First-principles data

Calculations on SrCe3Ti4O12 [Pm] with r²SCAN+U yield a Ce 5d PDOS per atom integrated over occupied states of 1.2, a centroid of the occupied Ce 5d PDOS (E_VBM = 0) of -5.81 eV, a Ce 4f PDOS per atom integrated over occupied states of 1.2, a centroid of the occupied Ce 4f PDOS (E_VBM = 0) of -1.16 eV, a Ti 3d PDOS per atom integrated over occupied states of 2.1 and a centroid of the occupied Ti 3d PDOS (E_VBM = 0) of -4.59 eV.